First-principles data

Calculations on C6H10INO2 (P-1, triclinic) with r2SCAN+rVV10 yield a volume of the conventional unit cell of 392.5 Å³ and a number of atoms in the cell of 40. With DFT-LDA, we obtain for rock-salt SnSe a volume of the conventional unit cell of 211.0 Å³ and a number of atoms in the cell of 8. Calculations on chalcopyrite TlCuS2 (I-42d) with r2SCAN+rVV10 yield a volume of the conventional unit cell of 351.0 Å³, a number of formula units Z of 4 and a volume per atom of 21.94 Å³. Calculations on InBNSb (Pmm2, orthorhombic) with PET-MAD-S 1.6 (machine-learned potential) yield a volume of the conventional unit cell of 74.58 Å³ and a number of formula units Z of 1. Calculations on SrAuSb (P63/mmc) with r2SCAN+rVV10 yield a volume of the conventional unit cell (6 atoms) of 166.1 Å³. With r2SCAN+U, we obtain for MnBa2F7 (C2/m, monoclinic) a volume of the conventional unit cell (20 atoms) of 317.0 Å³. Calculations on Cs2BrClF2 (I4mm, tetragonal) with DFT-LDA yield a volume of the conventional unit cell (Z = 2) of 309.2 Å³. With MS2, we obtain for Ag3ZrS4 (P-43m, cubic) a volume of the conventional unit cell of 223.6 Å³, a number of formula units Z of 1 and a volume per atom of 27.95 Å³.